With r2SCAN shifted to the HSE06 gap, we obtain for Ba3LuRuIrO9 (P63mc) a calculated offset of the absorption onset above the band gap of 0.14 eV, a direct absorption onset at α = 10 μm⁻¹ of 1.56 eV, a direct absorption coefficient at 589 nm of 12 per μm and an ideal solar cell efficiency for a 0.5 μm thick absorber with direct absorption only of 29.2 %.
With Meep, on r2SCAN with the gap of HSE06, we obtain for orthorhombic LiScWMo$_{2}$O$_{8}$ (Cmc2$_{1}$) an efficiency of one zone of a flat lens at a wavelength of 633 nm of 72 %.
With r2SCAN shifted to the HSE06 gap, we obtain for Ru2Si3 (Pbcn) a RI (long-wavelength limit) of 4.14, an ion-clamped dielectric constant of 17.1, an index of refraction at 589 nm of 5.46, a long-wavelength refractive-index anisotropy of 0.240, a birefringence at a wavelength of 589 nm of 0.253 and a direct absorption onset at α = 1 μm⁻¹ of 1.77 eV.
With r2SCAN, we obtain for the (10-10) surface of RhNiP (P-62m) (15.3 Å film) a N(E) within ~0.2 eV of E$_{F}$ of 0.511 states/eV per atom.
Calculations on triclinic V$_{2}$Pd$_{3}$Au$_{2}$ (P$\bar{1}$) with r2SCAN yield an average volume per atom of 15.4 Å^3/atom.
With r2SCAN, we obtain for hexagonal ErZnAl (P6$_{3}$/mmc) an average volume per atom of 19.9 Å^3/atom.
With HSE06 + SOC, we obtain for positive charge carriers (holes) in monoclinic zinc germanium nitride (P2$_{1}$/c) a maximum S²σ/τ at room temperature of 11 ×10¹⁰ W/(m K² s), a maximum S²σ/τ at 600 K of 29 ×10¹⁰ W/(m K² s) and a maximum S²σ/τ at 900 K of 45 ×10¹⁰ W/(m K² s).
Calculations on monoclinic Y$_{2}$W$_{4}$Zn$_{3}$C$_{3}$ (C2/c) with r2SCAN yield an average volume per atom of 14.6 Å^3/atom.
With r2SCAN+rVV10, we obtain for Ti$_{0.42}$Ta$_{0.4}$Si$_{0.11}$Ba$_{0.07}$O$_{x}$ glass (remark: a learned potential made the glass) a ρ of 5.59 g/cm³.
Calculations on triclinic (C$_{4}$H$_{8}$O$_{2}$S$_{2}$)(C$_{4}$H$_{6}$O$_{4}$) (P$\bar{1}$) with r2SCAN+rVV10 yield a C 2p PDOS per atom integrated over occupied states of 2.8, a C 2p-band center vs. VBM (occupied states) of -4.98 eV, a H 1s PDOS per atom integrated over occupied states of 0.6, a H 1s-band center vs. VBM (occupied states) of -5.33 eV, an O 2p PDOS per atom integrated over occupied states of 4.7 and an O 2p-band center vs. VBM (occupied states) of -3.27 eV.
With r2SCAN shifted to the HSE06 gap + SOC, we obtain for triclinic BiC$_{3}$N$_{3}$H$_{6}$S$_{6}$ (P$\bar{1}$) a RI (long-wavelength limit) of 2.32, an ion-clamped dielectric constant of 5.37, an index of refraction at 589 nm of 2.53, a long-wavelength refractive-index anisotropy of 0.324, a birefringence at a wavelength of 589 nm of 0.407 and an Abbe number V$_{d}$ of 6.5.
Calculations on monoclinic In$_{2}$Ga$_{4}$TeS$_{3}$Se$_{2}$ (Cm) (+3% [010]/[001] shear strain) with PET-OMAD-S+D3(BJ) (machine-learned potential) yield an E(ε) − E(0) of 0.594 meV per atom and a stress in shear of 0.257 GPa.